- Nb₄AlC₂S [P6̄m2]: r2SCAN energy above hull 30 meV/atom, cohesive energy 6.69 eV/atom, states at Fermi level 0.29 per eV per atom, unenhanced Sommerfeld coefficient 5.44 mJ/(mol K²), density 6.65 g/cm³
- TiV6W [Amm2]: r2SCAN energy above hull 35 meV/atom, cohesive energy 5.08 eV/atom, states at Fermi level 1.21 per eV per atom, unenhanced Sommerfeld coefficient 22.88 mJ/(mol K²), density 7.80 g/cm³, formation energy with spin-orbit coupling 0.007 eV/atom
- Mn2W5 [C2/m], on the lattice of V2W5: PBEsol+DMFT electronic heat capacity coefficient γ 46.732 mJ/(mol K²)
- BaAg₆Al₄ [P6̄m2]: r2SCAN energy above hull 73 meV/atom, cohesive energy 3.18 eV/atom, states at Fermi level 0.42 per eV per atom, unenhanced Sommerfeld coefficient 11.0 mJ/(mol K²), density 6.84 g/cm³
- hexagonal close-packed titanium (Ti), -1% uniaxial strain parallel to [112̄0]: PBEsol+DMFT electronic heat capacity coefficient γ 2.735 mJ/(mol K²); vs measured: unstrained Ti (P63/mmc): Sommerfeld coefficient = 3.41 mJ/(mol K²)
- Zr₂NiIr₃Si₄ [P4̄m2]: r2SCAN energy above hull 48 meV/atom, cohesive energy 6.54 eV/atom, states at Fermi level 0.43 per eV per atom, unenhanced Sommerfeld coefficient 10.1 mJ/(mol K²), density 10.12 g/cm³, formation energy with spin-orbit coupling -0.928 eV/atom
- lithium hexafluoroantimonate (LiSbF6) [R3̄]: r2SCAN isochoric heat capacity (50 K) 33.6 J/(mol K), isochoric heat capacity (100 K) 77.6 J/(mol K), isochoric heat capacity (200 K) 132.8 J/(mol K), isochoric heat capacity (298 K) 160.0 J/(mol K), isochoric heat capacity (600 K) 187.2 J/(mol K), isochoric heat capacity (1000 K) 195.2 J/(mol K)
- PdFe2B [Cmcm]: PBEsol+DMFT electronic heat capacity coefficient γ 52.08 mJ/(mol K²)
- amorphous Fe–W–B–P (72 at.% Fe, 5 at.% W, 11 at.% B and 12 at.% P): r2SCAN (remark: a learned potential made the glass) vibrational entropy at 300 K 3.20 k_B per atom, zero-point energy 44.9 meV/atom
- NiPtTe₂ [P3m1]: r²SCAN+rVV10 energy above hull 119 meV/atom, cohesive energy 4.21 eV/atom, states at Fermi level 0.60 per eV per atom, unenhanced Sommerfeld coefficient 5.68 mJ/(mol K²), density 9.43 g/cm³, formation energy with spin-orbit coupling -0.179 eV/atom
- Zr₃NiAl₃Si₂ [P6̄2m]: r2SCAN energy above hull 44 meV/atom, cohesive energy 5.40 eV/atom, states at Fermi level 0.56 per eV per atom, unenhanced Sommerfeld coefficient 11.88 mJ/(mol K²), density 5.28 g/cm³
- MoAl₅ [P6₃22]: r2SCAN vibrational entropy (50 K) 3.6 J/(mol K), vibrational entropy (100 K) 25.2 J/(mol K), vibrational entropy (200 K) 84.6 J/(mol K), vibrational entropy (298 K) 132.6 J/(mol K), vibrational entropy (600 K) 229.8 J/(mol K), vibrational entropy (1000 K) 304.8 J/(mol K)
- Ti₂Co₂NiCuIn₂ [P4̄m2], double counting: fixed, bands: r2scan, kelvin: 600: r²SCAN+DMFT at 600 K with a fixed double counting electronic heat capacity coefficient by DMFT 22.4 mJ/(mol K²)
- AuIn2 with Cu on 1 of 7 Au sites and Sb on 6 of 14 In sites: r2SCAN (remark: it fails the test of stability) volume change on forming from the elements -0.0872 %, heat of formation -0.1013 eV/atom, energy above competing phases 0.10 eV/atom
- Ca2Pd3O8 [R-3m]: r2SCAN vibrational entropy (50 K) 10 J/(mol K), vibrational entropy (100 K) 42 J/(mol K), vibrational entropy (200 K) 130 J/(mol K), vibrational entropy (298 K) 214 J/(mol K), vibrational entropy (600 K) 406 J/(mol K), vibrational entropy (1000 K) 563 J/(mol K)
- HfZr₄Zn₃ [P4/mmm]: r2SCAN energy above hull 24 meV/atom, cohesive energy 4.42 eV/atom, states at Fermi level 0.67 per eV per atom, unenhanced Sommerfeld coefficient 12.64 mJ/(mol K²), density 7.84 g/cm³, formation energy with spin-orbit coupling -0.226 eV/atom
- NiTe₅ [Cmmm]: r²SCAN+rVV10 energy above hull 118 meV/atom, cohesive energy 2.91 eV/atom, states at Fermi level 0.38 per eV per atom, unenhanced Sommerfeld coefficient 5.34 mJ/(mol K²), density 6.57 g/cm³, formation energy with spin-orbit coupling 0.000 eV/atom
- ScMgPd₂ [Fm3̄m]: r2SCAN energy above hull 0.0 meV/atom, cohesive energy 4.32 eV/atom, states at Fermi level 0.57 per eV per atom, unenhanced Sommerfeld coefficient 5.36 mJ/(mol K²), density 6.95 g/cm³
- Sr6Cu2N [P21/c]: r2SCAN energy above hull 68 meV/atom, cohesive energy 2.79 eV/atom, states at Fermi level 0.56 per eV per atom, unenhanced Sommerfeld coefficient 11.79 mJ/(mol K²), density 3.65 g/cm³
- In4I3Cl2 [C2/m]: r²SCAN+rVV10 energy above hull 83 meV/atom, cohesive energy 2.66 eV/atom, states at Fermi level 0.34 per eV per atom, unenhanced Sommerfeld coefficient 7.20 mJ/(mol K²), density 4.99 g/cm³, formation energy with spin-orbit coupling -0.694 eV/atom
- NdMn₄Al₈ [I4/mmm]: r2SCAN energy above hull 9 meV/atom, states at Fermi level 0.32 per eV per atom, unenhanced Sommerfeld coefficient 9.9 mJ/(mol K²), density 4.67 g/cm³, net moment without 4f moments 0.00 μB per formula unit
- V₃FeAl₂C₂ [P3m1]: PBEsol+DMFT electronic heat capacity coefficient γ 43.216 mJ/(mol K²)
- MoZrNbN₂ [R3m], keeping the HfZrNbN₂ lattice: PBEsol+DMFT electronic heat capacity coefficient γ 6.065 mJ/(mol K²)
- Ba₄PdSi₃ [Pmm2]: r2SCAN energy above hull 77 meV/atom, cohesive energy 3.81 eV/atom, states at Fermi level 0.44 per eV per atom, unenhanced Sommerfeld coefficient 8.40 mJ/(mol K²), density 4.81 g/cm³
- monoclinic scandium oxyfluoride (ScOF) [P2₁/c]: r2SCAN isochoric heat capacity (50 K) 4.8 J/(mol K), isochoric heat capacity (100 K) 20.1 J/(mol K), isochoric heat capacity (200 K) 45.9 J/(mol K), isochoric heat capacity (298 K) 58.5 J/(mol K), isochoric heat capacity (600 K) 69.9 J/(mol K), isochoric heat capacity (1000 K) 72.9 J/(mol K)
- dwornikite (NiSO₄·H₂O): r²SCAN+U vibrational entropy (50 K) 7.2 J/(mol K), vibrational entropy (100 K) 28.8 J/(mol K), vibrational entropy (200 K) 78.3 J/(mol K), vibrational entropy (298 K) 122.4 J/(mol K), vibrational entropy (600 K) 226.8 J/(mol K), vibrational entropy (1000 K) 321.3 J/(mol K)
- Hf₃Zr₃PtNi [R3]: PBEsol+DMFT electronic heat capacity coefficient γ 24.624 mJ/(mol K²)
- Ba₃SrNi [Pm3̄m]: r2SCAN energy above hull 83 meV/atom, cohesive energy 2.46 eV/atom, states at Fermi level 0.78 per eV per atom, unenhanced Sommerfeld coefficient 9.15 mJ/(mol K²), density 3.72 g/cm³
- RbCuScSe₃ [Cmcm]: r²SCAN+rVV10 energy above hull 16 meV/atom, cohesive energy 4.18 eV/atom, states at Fermi level 0.60 per eV per atom, unenhanced Sommerfeld coefficient 8.46 mJ/(mol K²), density 4.79 g/cm³
- LaPdAl [P6̄2m]: r2SCAN energy above hull 0.0 meV/atom, cohesive energy 4.71 eV/atom, states at Fermi level 0.68 per eV per atom, unenhanced Sommerfeld coefficient 4.83 mJ/(mol K²), density 6.84 g/cm³
- RuNi [R3̄m]: PBEsol+DMFT electronic heat capacity coefficient γ 7.338 mJ/(mol K²)
- CaCo₂O₆ [P3̄1m], +1.5% uniaxial strain parallel to [112̄0]: PBEsol+DMFT electronic heat capacity coefficient γ 90.45 mJ/(mol K²)